With DFT (r2SCAN), we obtain for orthorhombic Co7Ag3 [Amm2] (remark: another spin order may be lower) a total spin moment of 13.21 μB/formula unit.
With DFT-PBEsol, we obtain for orthorhombic TbNi4Cu [Cmmm] (remark: 4f moments left out) a total spin moment of 0.00 μB/formula unit.
With r²SCAN+D4, we obtain for orthorhombic Rh2TiTe7 [Pmmn] a total spin moment of 0.00 μB/formula unit.
Calculations on tetragonal RuCo8 [I4/mmm] with DFT-PBEsol (remark: another spin order may be lower) yield a total spin moment of 13.58 μB/formula unit.
Calculations on hexagonal La3Fe13B2 [P6/mmm] with DFT (r2SCAN) yield a total spin moment of 29.25 μB/formula unit.
Calculations on rhombohedral Ti2Pd2Sn [R-3m] with r²SCAN+SOC yield a total spin moment of 2.09 μB/formula unit.
With PBEsol+SOC, we obtain for HgMnSeTe [P-4m2] (remark: not the ground state) a total spin moment of 4.97 μB/formula unit.
Calculations on K2Na4Ca18O21 [P-3m1] with r²SCAN+rVV10 yield a total spin moment of 0.00 μB/formula unit.
With DFT (r2SCAN), we obtain for LiMn2Sb2 [P-3m1] a total spin moment of 0.00 μB/formula unit.
Calculations on EuAg4In8 [I4/mmm] with DFT (r2SCAN) yield a total spin moment of 0.00 μB/formula unit.
Calculations on tetragonal IrVO4 [I4_1md] with DFT (r2SCAN) yield a total spin moment of 0.00 μB/formula unit.
Calculations on hexagonal CaNi3Rh2 [P6/mmm] with DFT (r2SCAN) yield a total spin moment of 3.82 μB/formula unit.
With r²SCAN0, we obtain for orthorhombic Bi2TiO5 [Cmc2_1] a total spin moment of 0.00 μB/formula unit.
Calculations on monoclinic Eu3(BO3)2 [C2/c] with DFT (r2SCAN) yield a total spin moment of 21.00 μB/formula unit.
Calculations on triclinic Ba4Fe5O11 [P1] with r²SCAN+U yield a total spin moment of 0.00 μB/formula unit.
Calculations on α-MgH2 [P4_2/mnm] with hybrid DFT (HSE06) yield a total spin moment of 0.00 μB/formula unit.
Calculations on InAl2SbAs2 [Cmc21] with r²SCAN+rVV10 yield a total spin moment of 0.00 μB/formula unit.
Calculations on InSb4Te7 [P-3m1] with r²SCAN+rVV10 yield a total spin moment of 0.00 μB/formula unit.
With DFT-PBEsol, we obtain for monoclinic Fe10InSn [C2/m] (remark: another spin order may be lower) a total spin moment of 21.68 μB/formula unit.
Calculations on tetragonal Hf2NbTiO8 [P-42m] with DFT-PBEsol (remark: doubtful: the run may have ended in a false, metastable or unconverged electronic or spin state) yield a total spin moment of 0.00 μB/formula unit.
Calculations on cubic FeAu7 [Fm-3m] with WC (remark: other calculations of this phase find no net moment) yield a total spin moment of 3.16 μB/formula unit.
Calculations on rhombohedral Sc2AsS [R-3m] with DFT (r2SCAN) yield a total spin moment of 0.00 μB/formula unit.
With RS-DDH, we obtain for monoclinic NiNb2O6 [C2/m] (remark: other calculations of this phase find no net moment) a total spin moment of 2.00 μB/formula unit.
With DFT (r2SCAN), we obtain for BeH2 [I-42d] a total spin moment of 0.00 μB/formula unit.
Calculations on hexagonal AuTl [P6/mmm] with DFT (r2SCAN) yield a total spin moment of 0.00 μB/formula unit.
With MVS, we obtain for orthorhombic Ba3Mn2O7 [Imm2] (remark: another spin order may be lower) a total spin moment of 6.00 μB/formula unit.
With DFT (r2SCAN), we obtain for YbMn2Ga2 [I4/mmm] (remark: not the ground state; 4f moments left out) a total spin moment of 7.34 μB/formula unit.
Calculations on orthorhombic Mn5Ni [Amm2] with DFT (r2SCAN) yield a total spin moment of 0.00 μB/formula unit.
Calculations on tetragonal RuO2 [I4/m] with DFT (r2SCAN) yield a total spin moment of 0.00 μB/formula unit.
With DFT (r2SCAN), we obtain for orthorhombic ThMnSi2 [Cmcm] a total spin moment of 0.00 μB/formula unit.
With HISS, we obtain for tetragonal CrPt9Cu2 [P4/mmm] (remark: another spin order may be lower) a total spin moment of 4.84 μB/formula unit.
With DFT (r2SCAN), we obtain for rhombohedral NpTeO6 [R-3] a total spin moment of 0.00 μB/formula unit.